formula; space group; method; remark; result
LaTaP2; R-3m; r²SCAN; -; conventional cell volume (hexagonal axes, Z = 3) 246.3 Å³
Y3CuZn3; C2/m; r²SCAN; -; "unit cell volume 599.2 Å³; number of atoms in the cell 28"
FeIr3; P6_3/mmc; GGA-PBEsol; not the ground state; cell volume V (8 atoms) 107.1 Å³
gallium arsenate (GaAsO4); I4_1md; HSE; -; unit cell volume (Z = 4) 227.5 Å³
V2NbFe; P4/mmm; r²SCAN; doubtful; "conventional cell volume (4 atoms) 57.18 Å³; volume per atom 14.30 Å³"
Fe8Si7Ge; R3; r²SCAN; -; "volume of the unit cell (hexagonal axes) 520.6 Å³; number of formula units Z 3"
CoAuSn4; P4/mmm; r²SCAN; -; "conventional cell volume (Z = 1) 132.9 Å³; volume per atom 22.15 Å³"
Ga13C2; R-3m; r²SCAN; -; "volume of the unit cell (hexagonal axes) 874.0 Å³; number of atoms in the cell 45"
ScAlN2; Pmn2_1; GGA-PBEsol; -; "unit-cell volume 93.05 Å³; number of formula units Z 2"
alpha-copper indium diselenide; -; GGA-PBE; -; "unit-cell volume 407.6 Å³; number of formula units Z 4"
La8Ge5S; I-4; r²SCAN; -; "unit cell volume 803.0 Å³; number of atoms in the cell 28"
Ni4SiGe3; Pm; optB88-vdW; -; "unit-cell volume 109.3 Å³; number of formula units Z 1; volume per atom 13.66 Å³"
YTaC2; R-3m; GGA-PBEsol; -; "conventional cell volume (hexagonal axes, 12 atoms) 154.1 Å³; volume per atom 12.84 Å³"
LiCuAg3Zn4; Imm2; GAM; -; conventional cell volume (Z = 2) 292.0 Å³
SnPb3; P-4m2; revTPSS; -; "conventional cell volume 160.1 Å³; number of atoms in the cell 4"
lithium tetrafluoroborate (LiBF4); I-4; r2SCAN+rVV10; -; "unit cell volume 158.9 Å³; number of formula units Z 2; volume per atom 13.24 Å³"